First-principles data

| formula | symmetry | case | theory | result |
|---|---|---|---|---|
| chalcopyrite silver thiogallate | I-42d, no. 122 | biaxially strained by -1.5% in the (110) plane | DFT-HSE06 | frequency of the lowest Γ-point optical mode (negative values denote imaginary frequencies) 36.55 cm-1 |
| MoSeTe | P3m1, no. 156 | - | rVV10 | frequency of the lowest Γ-point optical mode (negative values denote imaginary frequencies) 112.4 cm-1 |
| Be4Li4AsP3 | Imm2, no. 44 | - | DFT-PBEsol | frequency of the lowest Γ-point optical mode (negative values denote imaginary frequencies) 96.42 cm-1; one-third of the trace of the high-frequency dielectric tensor 10.98; polarization-averaged long-wavelength refractive index 3.313 |
| Al2GaBN4 | I-4, no. 82 | - | DFT-PBEsol | frequency of the lowest Γ-point optical mode (negative values denote imaginary frequencies) 282.1 cm-1; one-third of the trace of the high-frequency dielectric tensor 5.126; mean phonon thermal conductivity κph at a temperature of 300 K 70.89 W m⁻¹ K⁻¹; in-plane (⊥ c) lattice thermal conductivity at 300 K 74.10 W m⁻¹ K⁻¹; c-axis lattice thermal conductivity at 300 K 64.48 W m⁻¹ K⁻¹; average lattice thermal conductivity of the isotopically pure crystal at 300 K 75.25 W m⁻¹ K⁻¹ |